Calculated properties

PBEsol gives AsNpTe (space group P4/nmm, No. 129) (ε_[001] = +3%, uniaxial) a mean lateral strain ε_lat of -0.891 %.